orthorhombic NaCaLaTe3 (Imm2); r²SCAN; enthalpy of formation: -1.7 eV atom⁻¹
trigonal PtPI (P3m1), two-dimensional crystal, 1L nanosheet; PBE+D3(BJ); energy of cleavage: 0.7 J/m^2